Simulation summary

With PBE, we obtain for Co2CrFe3O8 (space group R-3m) (remark: not the ground state) a volume of the conventional unit cell (hexagonal axes) of 413.0 Å³ and a number of atoms in the cell of 42. With PBEsol, we obtain for ordered In$_{0.5}$Ga$_{0.5}$Sb (space group C222) a cell volume V (8 atoms) of 197.3 Å³ and a volume per atom of 24.66 Å³. Calculations on GaCl3 (space group C2/m) with PBEsol yield a conventional cell volume (Z = 4) of 507.5 Å³. With PBEsol, we obtain for CsBeBrCl$_{2}$ (space group Cc) a cell volume V of 623.4 Å³ and a number of atoms in the cell of 20. With SCAN+rVV10, we obtain for Cs$_{2}$RbTlCl$_{4}$ (space group I4/mmm) a unit cell volume of 602.4 Å³, a number of atoms in the cell of 16 and a volume per atom of 37.65 Å³. With PBE+D3(BJ), we obtain for 3R-TaS$_{2}$ a unit-cell volume (hexagonal axes) of 168.5 Å³ and a number of formula units Z of 3. With r²SCAN+rVV10, we obtain for HgBe2Br6 (space group C2/c) a volume of the unit cell (Z = 4) of 974.2 Å³. With MACE-MPA-0 (machine-learned potential), we obtain for CsPdBr$_{3}$ (space group P6$_{3}$/mmc) a conventional cell volume of 333.9 Å³ and a number of formula units Z of 2. With HISS, we obtain for Au$_{3}$Ag$_{2}$BiIn$_{2}$ (space group Fmmm) a volume of the conventional unit cell of 1304 Å³, a number of atoms in the cell of 64 and a volume per atom of 20.37 Å³. Calculations on Ti$_{4}$NbGa$_{3}$ (space group I4/mmm) with LDA yield a cell volume (Z = 2) of 241.8 Å³. Calculations on LiNb2S4 (space group R-3m) with r²SCAN+rVV10 yield a unit cell volume (hexagonal axes, 21 atoms) of 366.4 Å³ and a volume per atom of 17.45 Å³. With r²SCAN+rVV10, we obtain for Pd$_{3}$MgO$_{6}$ (space group Cmmm) a unit cell volume of 217.3 Å³, a number of formula units Z of 2 and a volume per atom of 10.86 Å³.